Simulation summary

r2SCAN+U gives BeFeF4 (I41/amd) a magnetic moment of 0.00 μB/formula unit. r2SCAN meta-GGA predicts that Li₂Be₃SiN₄ (P3̄m1) has a magnetic moment per formula unit of 0.00 μB.